Simulation summary

* TlCdN$_{3}$O$_{6}$ (space group R3), Cl replacing O (Cl$_{O}$), Wyckoff position 9b at (0.0, 0.77, 0.29): r2SCAN with HSE06 band edges zero-phonon line energy E$_{ZPL}$ for capture of a hole by the defect with charge -1 2.14 eV, E$_{rel}$ (h⁺ capture at q = -1) 1.28 eV, classical nonradiative hole-trapping barrier (defect charge -1 before capture) 0.14 eV
* h-BN (space group P6$_{3}$/mmc), Sb replacing B (Sb$_{B}$): DD-RSH-CAM 0–0 transition energy for electron capture starting from charge state +1 5.38 eV, E$_{rel}$ (e⁻ capture at q = +1) 0.86 eV, mean phonon energy E$_{ph}$ for capture of an electron by the +1 charge state 88 meV, lower bound on the HR factor for electron capture at charge +1 9.8, classical CC-diagram barrier to nonradiative electron trapping by a defect of charge +1 5.91 eV, E$_{em}$ (radiative e⁻ capture, initial charge +1) 4.52 eV
* ZrS2 (space group P63mc), Nb on Zr's site: r2SCAN+rVV10 with HSE06 band edges zero-phonon line energy E$_{ZPL}$ for capture of a hole by the defect with charge 0 1.00 eV, E$_{rel}$ (h⁺ capture at q = 0) 0.30 eV, avg. phonon energy (h⁺ capture at q = 0) 35 meV, lower bound on the electron–phonon coupling strength (Huang–Rhys S) for hole capture at defect charge 0 8.7, classical nonradiative hole-trapping barrier (defect charge 0 before capture) 0.40 eV, PL band maximum ħω_max for radiative capture of a VBM hole in charge state 0 0.69 eV
* Al$_{2}$Ga$_{3}$P$_{3}$S$_{3}$ (space group Pmm2), O replacing P (O$_{P}$), 2g site at (0, 0.17, 0.24): r2SCAN with HSE06 band edges (remark: further charges may be stable) zero-phonon line energy E$_{ZPL}$ for capture of a hole by the defect with charge -1 1.41 eV, E$_{rel}$ (h⁺ capture at q = -1) 0.84 eV, avg. phonon energy (h⁺ capture at q = -1) 21 meV, lower bound on the electron–phonon coupling strength (Huang–Rhys S) for hole capture at defect charge -1 40.3, classical nonradiative hole-trapping barrier (defect charge -1 before capture) 0.10 eV, PL band maximum ħω_max for radiative capture of a VBM hole in charge state -1 0.57 eV
* MgP$_{2}$O$_{6}$ (space group C2/c), missing Mg atom (v$_{Mg}$), direct coordinates 0.25 0.25 0, Wyckoff symbol 4c: r2SCAN with HSE06 band edges (remark: further charges may be stable) 0–0 transition energy for electron capture starting from charge state -1 4.64 eV, E$_{rel}$ (e⁻ capture at q = -1) 1.47 eV, mean phonon energy E$_{ph}$ for capture of an electron by the -1 charge state 110 meV, lower bound on the HR factor for electron capture at charge -1 13.4, classical CC-diagram barrier to nonradiative electron trapping by a defect of charge -1 1.70 eV, E$_{em}$ (radiative e⁻ capture, initial charge -1) 3.17 eV
* MgGe$_{2}$O$_{5}$ (space group P$\bar{1}$), missing O atom (v$_{O}$), Wyck. 2i, x/a = 0.12, y/b = 0.95, z/c = 0.25: r2SCAN with HSE06 band edges (remark: further charges may be stable) zero-phonon line energy E$_{ZPL}$ for capture of a hole by the defect with charge 0 2.86 eV, E$_{rel}$ (h⁺ capture at q = 0) 1.42 eV, avg. phonon energy (h⁺ capture at q = 0) 53 meV, lower bound on the electron–phonon coupling strength (Huang–Rhys S) for hole capture at defect charge 0 27.1, classical nonradiative hole-trapping barrier (defect charge 0 before capture) 0.36 eV, PL band maximum ħω_max for radiative capture of a VBM hole in charge state 0 1.44 eV
* GaInZn$_{3}$O$_{6}$ (space group R3m), Fe replacing Zn (Fe$_{Zn}$), Wyckoff position 3a (0, 0, 0.12): r2SCAN with HSE06 band edges (remark: further charges may be stable) 0–0 transition energy for electron capture starting from charge state +2 2.51 eV, E$_{rel}$ (e⁻ capture at q = +2) 0.97 eV, mean phonon energy E$_{ph}$ for capture of an electron by the +2 charge state 67 meV, lower bound on the HR factor for electron capture at charge +2 14.5, E$_{em}$ (radiative e⁻ capture, initial charge +2) 1.54 eV
* Na2SiO2(OH)2·4H2O (space group P-1), H vacancy, site 2i at 0.28 0.92 0.44: r2SCAN+rVV10 with HSE06 band edges 0–0 transition energy for electron capture starting from charge state 0 4.33 eV, E$_{rel}$ (e⁻ capture at q = 0) 1.50 eV, mean phonon energy E$_{ph}$ for capture of an electron by the 0 charge state 142 meV, classical CC-diagram barrier to nonradiative electron trapping by a defect of charge 0 1.34 eV, E$_{em}$ (radiative e⁻ capture, initial charge 0) 2.83 eV, PL band width W(300 K) for electron capture by the 0 state 1.09 eV
* IrRhHf$_{2}$As$_{2}$ (space group Pm), N replacing As (N$_{As}$), Wyckoff position 1b at (0.12, 0.5, 0.88): r2SCAN with HSE06 band edges 0–0 transition energy for electron capture starting from charge state 0 0.35 eV, E$_{rel}$ (e⁻ capture at q = 0) 0.61 eV, mean phonon energy E$_{ph}$ for capture of an electron by the 0 charge state 3 meV, lower bound on the HR factor for electron capture at charge 0 174.4, classical CC-diagram barrier to nonradiative electron trapping by a defect of charge 0 0.03 eV
* Na$_{3}$BP$_{2}$ (space group P2$_{1}$/c), interstitial H (H$_{i}$): r2SCAN with HSE06 band edges 0–0 transition energy for electron capture starting from charge state +1 1.47 eV, E$_{rel}$ (e⁻ capture at q = +1) 1.12 eV
* Nb$_{2}$CaO$_{4}$ (space group Pbcm), missing O atom (v$_{O}$), 4d position, fractional coordinates 0.49, 0.64, 0.25: r2SCAN with HSE06 band edges zero-phonon line energy E$_{ZPL}$ for capture of a hole by the defect with charge -1 1.41 eV, E$_{rel}$ (h⁺ capture at q = -1) 0.28 eV, avg. phonon energy (h⁺ capture at q = -1) 54 meV, lower bound on the electron–phonon coupling strength (Huang–Rhys S) for hole capture at defect charge -1 5.2, classical nonradiative hole-trapping barrier (defect charge -1 before capture) 1.16 eV, PL band maximum ħω_max for radiative capture of a VBM hole in charge state -1 1.13 eV
* VScO$_{4}$ (space group Cmcm), native Sc interstitial (Sc$_{i}$): r2SCAN with HSE06 band edges (remark: further charges may be stable) zero-phonon line energy E$_{ZPL}$ for capture of a hole by the defect with charge +2 2.99 eV
* VAlO$_{4}$ (space group I$\bar{4}$), Si replacing vanadium (Si$_{V}$): r2SCAN with HSE06 band edges (remark: further charges may be stable) 0–0 transition energy for electron capture starting from charge state 0 2.58 eV, E$_{rel}$ (e⁻ capture at q = 0) 0.95 eV, mean phonon energy E$_{ph}$ for capture of an electron by the 0 charge state 94 meV, classical CC-diagram barrier to nonradiative electron trapping by a defect of charge 0 0.70 eV, E$_{em}$ (radiative e⁻ capture, initial charge 0) 1.63 eV, PL band width W(300 K) for electron capture by the 0 state 0.72 eV
* In2TeSe2 (space group I41md), interstitial Te: r2SCAN+rVV10 with HSE06 band edges (remark: further charges may be stable) 0–0 transition energy for electron capture starting from charge state +2 1.52 eV, E$_{rel}$ (e⁻ capture at q = +2) 0.86 eV, mean phonon energy E$_{ph}$ for capture of an electron by the +2 charge state 10 meV, lower bound on the HR factor for electron capture at charge +2 88.7, classical CC-diagram barrier to nonradiative electron trapping by a defect of charge +2 0.12 eV, E$_{em}$ (radiative e⁻ capture, initial charge +2) 0.66 eV
* HgAg$_{2}$GeSeS$_{3}$ (space group Cm), missing Se atom (v$_{Se}$): r2SCAN with HSE06 band edges (remark: further charges may be stable) zero-phonon line energy E$_{ZPL}$ for capture of a hole by the defect with charge +1 0.84 eV, E$_{rel}$ (h⁺ capture at q = +1) 0.63 eV, avg. phonon energy (h⁺ capture at q = +1) 16 meV, lower bound on the electron–phonon coupling strength (Huang–Rhys S) for hole capture at defect charge +1 38.0, classical nonradiative hole-trapping barrier (defect charge +1 before capture) 0.02 eV
* InAuS (space group P2$_{1}$/c), missing S atom (v$_{S}$): r2SCAN with HSE06 band edges (remark: further charges may be stable) zero-phonon line energy E$_{ZPL}$ for capture of a hole by the defect with charge +1 0.92 eV, E$_{rel}$ (h⁺ capture at q = +1) 0.57 eV, avg. phonon energy (h⁺ capture at q = +1) 9 meV, lower bound on the electron–phonon coupling strength (Huang–Rhys S) for hole capture at defect charge +1 62.8, classical nonradiative hole-trapping barrier (defect charge +1 before capture) 0.05 eV
* ordered Ba$_{0.25}$Sr$_{0.75}$F$_{2}$ (space group Pm$\bar{3}$m), interstitial H (H$_{i}$): r2SCAN with HSE06 band edges zero-phonon line energy E$_{ZPL}$ for capture of a hole by the defect with charge -1 5.06 eV, E$_{rel}$ (h⁺ capture at q = -1) 1.72 eV, avg. phonon energy (h⁺ capture at q = -1) 35 meV, lower bound on the electron–phonon coupling strength (Huang–Rhys S) for hole capture at defect charge -1 49.1, PL band maximum ħω_max for radiative capture of a VBM hole in charge state -1 3.33 eV
* Bi$_{4}$P$_{6}$Se$_{18}$ (space group P$\bar{1}$), As replacing Se (As$_{Se}$), Wyck. 2i, x/a = 0.39, y/b = 0.83, z/c = 0.93: r2SCAN+rVV10 with HSE06 band edges 0–0 transition energy for electron capture starting from charge state 0 1.38 eV, E$_{rel}$ (e⁻ capture at q = 0) 0.41 eV, mean phonon energy E$_{ph}$ for capture of an electron by the 0 charge state 20 meV, classical CC-diagram barrier to nonradiative electron trapping by a defect of charge 0 0.59 eV, E$_{em}$ (radiative e⁻ capture, initial charge 0) 0.98 eV, PL band width W(300 K) for electron capture by the 0 state 0.35 eV
* Aurivillius-phase SrBi2Ta2O9 (space group Cmc21), W on Ta's site: HSE06 hybrid DFT (remark: further charges may be stable) zero-phonon line energy E$_{ZPL}$ for capture of a hole by the defect with charge 0 3.11 eV, E$_{rel}$ (h⁺ capture at q = 0) 0.87 eV, avg. phonon energy (h⁺ capture at q = 0) 91 meV, lower bound on the electron–phonon coupling strength (Huang–Rhys S) for hole capture at defect charge 0 9.5, PL band maximum ħω_max for radiative capture of a VBM hole in charge state 0 2.24 eV
* K$_{6}$Si$_{2}$O$_{7}$ (space group P2$_{1}$/c), Cl replacing O (Cl$_{O}$), on the 4e position, fractional coordinates 0.43, 0.66, 0.63: r2SCAN with HSE06 band edges zero-phonon line energy E$_{ZPL}$ for capture of a hole by the defect with charge 0 4.09 eV, E$_{rel}$ (h⁺ capture at q = 0) 2.59 eV, avg. phonon energy (h⁺ capture at q = 0) 50 meV, lower bound on the electron–phonon coupling strength (Huang–Rhys S) for hole capture at defect charge 0 52.0, classical nonradiative hole-trapping barrier (defect charge 0 before capture) 0.22 eV, PL band maximum ħω_max for radiative capture of a VBM hole in charge state 0 1.50 eV
* zinc-blende GaAs (space group F-43m), Ba on Ga's site: DD-RSH-CAM 0–0 transition energy for electron capture starting from charge state 0 0.78 eV, E$_{rel}$ (e⁻ capture at q = 0) 0.35 eV, mean phonon energy E$_{ph}$ for capture of an electron by the 0 charge state 19 meV, classical CC-diagram barrier to nonradiative electron trapping by a defect of charge 0 0.13 eV, E$_{em}$ (radiative e⁻ capture, initial charge 0) 0.43 eV, PL band width W(300 K) for electron capture by the 0 state 0.32 eV
* WIn$_{6}$O$_{12}$ (space group R$\bar{3}$), missing O atom (v$_{O}$), site (0.02, 0.18, 0.88), multiplicity 18, Wyckoff letter f: r2SCAN with HSE06 band edges (remark: further charges may be stable) zero-phonon line energy E$_{ZPL}$ for capture of a hole by the defect with charge +1 3.28 eV, E$_{rel}$ (h⁺ capture at q = +1) 1.05 eV, avg. phonon energy (h⁺ capture at q = +1) 66 meV, lower bound on the electron–phonon coupling strength (Huang–Rhys S) for hole capture at defect charge +1 15.9, classical nonradiative hole-trapping barrier (defect charge +1 before capture) 1.17 eV, PL band maximum ħω_max for radiative capture of a VBM hole in charge state +1 2.22 eV
* In$_{2}$SrSe$_{4}$ (space group Fddd), antisite In on the Sr sublattice (In$_{Sr}$), site (0.12, 0.37, 0.12), multiplicity 16, Wyckoff letter f: r2SCAN+rVV10 with HSE06 band edges (remark: further charges may be stable) zero-phonon line energy E$_{ZPL}$ for capture of a hole by the defect with charge -1 1.29 eV, E$_{rel}$ (h⁺ capture at q = -1) 0.31 eV, avg. phonon energy (h⁺ capture at q = -1) 14 meV, lower bound on the electron–phonon coupling strength (Huang–Rhys S) for hole capture at defect charge -1 21.7, classical nonradiative hole-trapping barrier (defect charge -1 before capture) 0.78 eV, PL band maximum ħω_max for radiative capture of a VBM hole in charge state -1 0.98 eV
* Sr2NF (space group Fd-3m), O on N's site: r2SCAN with HSE06 band edges zero-phonon line energy E$_{ZPL}$ for capture of a hole by the defect with charge -1 1.91 eV, E$_{rel}$ (h⁺ capture at q = -1) 0.49 eV, avg. phonon energy (h⁺ capture at q = -1) 36 meV, lower bound on the electron–phonon coupling strength (Huang–Rhys S) for hole capture at defect charge -1 13.5, classical nonradiative hole-trapping barrier (defect charge -1 before capture) 1.04 eV, PL band maximum ħω_max for radiative capture of a VBM hole in charge state -1 1.42 eV